Computed values

[r²SCAN] cubic GaTb3C (Pm-3m): volume of the unit cell = 115.8 Å³, number of atoms in the cell = 5
[PET-MAD-S 1.6 (machine-learned potential)] tetragonal Zr4CAs4 (I4/mmm): volume of the unit cell = 471.8 Å³, number of formula units Z = 2
[r2SCAN+rVV10] rhombohedral SnInTe3 (R-3): volume of the unit cell (hexagonal axes) = 1016 Å³, number of formula units Z = 6
[r2SCAN+U] Cu2MgV2O8 (C2/m): volume of the unit cell = 290.9 Å³, number of atoms in the cell = 26
[PBEsol] triclinic Ga3V2NbF18 (P-1) (remark: doubtful): volume of the unit cell (Z = 1) = 362.1 Å³
[HSE06] monoclinic indium disilicate (P2_1/c): volume of the unit cell = 261.4 Å³, number of formula units Z = 2
[LDA] rhombohedral Zn2Li2PSb (R3m): volume of the unit cell (hexagonal axes) = 313.2 Å³, number of formula units Z = 3
[r2SCAN+rVV10] orthorhombic VAgCs2S4 (Fddd): volume of the unit cell = 1906 Å³, number of atoms in the cell = 64
[SevenNet-l3i5 (machine-learned potential)] rhombohedral V2CdGeO6 (R3): volume of the unit cell (hexagonal axes) = 367.9 Å³, number of formula units Z = 3, volume per atom = 12.26 Å³
[PBEsol] tetragonal InFe2Mn (P4/mmm): volume of the unit cell = 54.55 Å³, number of atoms in the cell = 4
[optPBE-vdW] tetragonal Li4PoTe (P4/mmm): volume of the unit cell = 145.4 Å³, number of formula units Z = 1
[PBEsol] rhombohedral Co4GeSi3 (R3): volume of the unit cell (hexagonal axes) = 261.4 Å³, number of formula units Z = 3